Computed values

Task: estimate the r²SCAN result for CuNi4 in Immm.
Answer: Ni 3d projected DOS at the Fermi level (states/eV per Ni atom) 1.05 and Cu 3d projected DOS at the Fermi level (states/eV per Cu atom) 0.27

Q: What does r²SCAN give for InNbRu2 in P4/mmm?
A: The Ru 4d projected DOS at the Fermi level (states/eV per Ru atom) is 0.42, the Nb 4d projected DOS at the Fermi level (states/eV per Nb atom) is 0.44, the In 5s projected DOS at the Fermi level (states/eV per In atom) is 0.032 and the In 5p projected DOS at the Fermi level (states/eV per In atom) is 0.038.

Task: estimate the r²SCAN result for CoMnPtTi in F-43m.
Answer: Ti 3d projected DOS at the Fermi level (states/eV per Ti atom) 0.89, Mn 3d projected DOS at the Fermi level (states/eV per Mn atom) 0.13, Co 3d projected DOS at the Fermi level (states/eV per Co atom) 0.11 and Pt 5d projected DOS at the Fermi level (states/eV per Pt atom) 0.12

Task: estimate the r²SCAN result for AsCo5Cr in P4/mmm.
Answer: Cr 3d projected DOS at the Fermi level (states/eV per Cr atom) 0.29, Co 3d projected DOS at the Fermi level (states/eV per Co atom) 1.00, As 4s projected DOS at the Fermi level (states/eV per As atom) 0.018 and As 4p projected DOS at the Fermi level (states/eV per As atom) 0.071

Task: estimate the r²SCAN result for Rh3Si2Y in P6/mmm.
Answer: Y 4d projected DOS at the Fermi level (states/eV per Y atom) 0.27, Rh 4d projected DOS at the Fermi level (states/eV per Rh atom) 0.20 and Si 3p projected DOS at the Fermi level (states/eV per Si atom) 0.20

Q: What does r²SCAN give for LaY2Mg3RhIr2 in Amm2?
A: The La 5d projected DOS at the Fermi level (states/eV per La atom) is 0.80, the La 4f projected DOS at the Fermi level (states/eV per La atom) is 0.095, the Y 4d projected DOS at the Fermi level (states/eV per Y atom) is 0.70, the Rh 4d projected DOS at the Fermi level (states/eV per Rh atom) is 0.24 and the Ir 5d projected DOS at the Fermi level (states/eV per Ir atom) is 0.32.

Q: What does r2SCAN+U give for AmCu2La3O8 in P4mm?
A: The La 5d projected DOS at the Fermi level (states/eV per La atom) is 0.008, the La 4f projected DOS at the Fermi level (states/eV per La atom) is 0.007, the Cu 3d projected DOS at the Fermi level (states/eV per Cu atom) is 0.28, the Am 6d projected DOS at the Fermi level (states/eV per Am atom) is 0.016, the Am 5f projected DOS at the Fermi level (states/eV per Am atom) is 2.97 and the O 2p projected DOS at the Fermi level (states/eV per O atom) is 0.087.

Task: estimate the r²SCAN result for FeMnPd3 in C2/m.
Answer: Mn 3d projected DOS at the Fermi level (states/eV per Mn atom) 0.21, Fe 3d projected DOS at the Fermi level (states/eV per Fe atom) 0.75 and Pd 4d projected DOS at the Fermi level (states/eV per Pd atom) 0.22

Q: What does r²SCAN give for AgCa4Zn3 in Pmm2?
A: The Ca 3d projected DOS at the Fermi level (states/eV per Ca atom) is 0.67, the Ag 4d projected DOS at the Fermi level (states/eV per Ag atom) is 0.026 and the Zn 3d projected DOS at the Fermi level (states/eV per Zn atom) is 0.005.

Task: estimate the r2SCAN+U result for Ba3Fe2O9Ru in P-3m1.
Answer: Ba 5d projected DOS at the Fermi level (states/eV per Ba atom) 0.075, Fe 3d projected DOS at the Fermi level (states/eV per Fe atom) 0.034, Ru 4d projected DOS at the Fermi level (states/eV per Ru atom) 2.34 and O 2p projected DOS at the Fermi level (states/eV per O atom) 0.42

Q: What does r²SCAN give for Co2Ni5 in C2/c?
A: The Co 3d projected DOS at the Fermi level (states/eV per Co atom) is 0.82 and the Ni 3d projected DOS at the Fermi level (states/eV per Ni atom) is 1.07.

Task: estimate the r²SCAN result for BC2Ta4 in Cmcm.
Answer: Ta 5d projected DOS at the Fermi level (states/eV per Ta atom) 0.48, B 2p projected DOS at the Fermi level (states/eV per B atom) 0.094 and C 2p projected DOS at the Fermi level (states/eV per C atom) 0.093